Simulation summary

Within r²SCAN, CoTi2S4 (Fd-3m) is found to have a unit-cell volume (Z = 8) of 1011 Å³.